First-principles data

When Y2Au4Zn3In (P-4m2) is calculated with r2SCAN, the cell volume per atom is 20.1 Å³ per atom.

We ran r2SCAN on CaMgAu2Al (I-4m2) and found that its size of the Mg NMR quadrupolar coupling C_Q is 1.24 MHz, its highest Mg NQR frequency is 0.373 MHz, its electric field gradient V_zz at Al is -0.36 ×10²¹ V/m², its aluminum electric field gradient (EFG) asymmetry parameter is 0.00, its size of the Al NMR quadrupolar coupling C_Q is 1.26 MHz and its highest Al NQR frequency is 0.378 MHz.

We ran r2SCAN+rVV10 on CdP15 (P-1) and found that its Cd-4d N(E_F) per eV per Cd atom is 0.006 and its P-3p N(E_F) per eV per P atom is 0.22.

When La12Ni6P (Im-3) is calculated with r2SCAN, the mean Bader basin volume V_Bader of La is 28.3 Å^3, the mean Bader basin volume V_Bader of Ni is 22.4 Å^3 and the mean Bader basin volume V_Bader of P is 39.5 Å^3.

We ran WC on CsCl-type SrO and found that its effective mass of electrons is 0.50 mₑ. Experimentally, SrO (Fm-3m) has an electron mass of 0.77 m_e (polaron, Hall mobility).

When BaMn(SO4)2 (C2/m) is calculated with r2SCAN+U, the m_e* at 16° from [101] is 0.58 mₑ, the m_e* at 13° from [10−1] is 0.61 mₑ and the electron effective mass m_e* along the b direction is 0.65 mₑ.

When Ta6Zn7 (R-3m) is calculated with r2SCAN (remark: without LO-TO splitting), the ω_max(Γ) is 307 cm-1.

We ran RPA+ on r2SCAN's orbitals on N hopping between interstitial positions in ZnTe (q=-1) (remark: The final single points moved r2SCAN's barrier by +0.13 eV, so it depends on the k-points, or on which electronic state a run finds; this method missed its lab check) and found that its three-dimensional diffusion barrier is 0.80 eV.

We ran r2SCAN on MnFeB2 (Pmn2_1) and found that its shear modulus G is 180 GPa, its modulus of elasticity in tension is 427 GPa, its lateral contraction ratio ν is 0.19, its density is 6.67 g/cm^3, its bulk modulus B is 224 GPa and its universal anisotropy factor A_U is 0.13.

We ran r2SCAN on SrSiF6 (R-3m) (at 300 K) and found that its median mean free path of heat-carrying phonons is 4.7 nm, its median v_g (heat carriers) is 2.5 km/s and its median relaxation time τ of the heat carriers is 1.6 ps.

We ran r2SCAN+U and HSE06 on MnFe2F6 (P42/mnm) and found that its ω_LO,max is 526 cm-1.

When WRuN2 (P3m1) is calculated with PBEsol, the bulk elastic modulus is 293 GPa.

We ran r2SCAN with HSE06 band edges on VPt2 on a 3C-SiC(001) substrate (remark: this method failed its lab check) and found that its n-type barrier height is 0.51 eV and its p-type barrier height is 1.71 eV.

We ran r2SCAN on AlB3Sb3As (Pm) (remark: without LO-TO splitting) and found that its ω_max(Γ) is 594 cm-1.

We ran r2SCAN on TiMoTc2 (Fm-3m) and found that its net transport spin polarization along the majority-spin direction is 0.00 %, its ħω_p (minimum over directions) is 4.26 eV, its ħω_p (largest principal component) is 4.26 eV, its resistivity–mean free path product is 17.4 10⁻¹⁶ Ω m², its ρλ figure of merit along the optimum axis is 17.4 10⁻¹⁶ Ω m² and its ρλ along the worst axis is 17.4 10⁻¹⁶ Ω m².

We ran r2SCAN+rVV10 with HSE06 band edges on a Bi-on-Se antisite defect in LaBi3Se6 (P2_1/m) (Wyckoff site 2e at 0.57, 0.25, 0.4, growth conditions giving the lowest defect formation energy) (remark: further charges may be stable) and found that its energy of formation for net charge +1 with the electron chemical potential at the VBM is 1.23 eV, its energy of formation for net charge 0 with the electron chemical potential at the VBM is 1.25 eV and its energy of formation for net charge -1 with the electron chemical potential at the VBM is 1.66 eV.

When Y incorporated on the Hf sublattice complexed with Y incorporated on the Hf sublattice in HfO2 (Pca2_1) is calculated with HSE06 (remark: the host may rearrange around Y_Hf–Y_Hf(+1); the host may rearrange around Y_Hf(+1)), the pair binding energy for Y_Hf^{0} + Y_Hf^{1+} ⇌ (Y_Hf–Y_Hf)^{1+} (positive = bound) is 0.35 eV.

We ran PET-MAD-S 1.6+D3(BJ) (machine-learned potential) on cinnabar-type CdTe (P3121) (+1% uniaxial strain along [1-100], other dimensions held) and found that its softest optical mode frequency at q = 0 (negative if unstable) is 25.02 cm-1.

We ran r2SCAN on Sc2ZrSnB (P4/mmm) and found that its σ_abs/V for a small spherical nanoparticle in water at λ = 400–700 nm is 11 μm²/μm³ and its σ_abs/V for a small spherical nanoparticle in water at λ = 700–1350 nm is 2.9 μm²/μm³.

We ran r2SCAN+U on Ba3Mn2O8 (R-3m) and found that its rms thermal displacement of Ba atoms parallel to c at 298 K is 0.083 Å, its √⟨u_⊥c²⟩ of Ba at 298 K is 0.111 Å, its rms thermal displacement of Mn atoms parallel to c at 298 K is 0.078 Å, its √⟨u_⊥c²⟩ of Mn at 298 K is 0.080 Å, its rms thermal displacement of O atoms parallel to c at 298 K is 0.107 Å and its √⟨u_⊥c²⟩ of O at 298 K is 0.130 Å.

We ran HSE06 on electrons in Sm2O2(CN2) (P-3m1) and found that its peak thermoelectric power factor per relaxation time at room temperature is 10 ×10¹⁰ W/(m K² s), its peak thermoelectric power factor per relaxation time at 600 K is 27 ×10¹⁰ W/(m K² s) and its peak thermoelectric power factor per relaxation time at 900 K is 41 ×10¹⁰ W/(m K² s).

We ran SevenNet-l3i5 (machine-learned potential) on Ca3Cu2O5 (Immm) and found that its formation enthalpy is -2.02 eV/atom.

We ran r2SCAN+D3(BJ) on GeTe (Cmcm) and found that its density is 5.382 g/cm^3, its nearest-neighbor distance averaged over all atoms is 2.556 Å, its length of lattice vector a is 3.937 Å, its lattice parameter b is 14.76 Å, its lattice constant c is 4.252 Å and its average of the 4 shortest interatomic distances from the Ge site is 2.556 Å. Experimentally, GeTe (rhombohedral, low-temperature, R3m) has a density of 6.29 g/cm³ (x-ray density).

We ran r2SCAN+rVV10 on Sc3CoAl3Ge2 (P-62m) and found that its formation enthalpy is -0.79 eV/atom.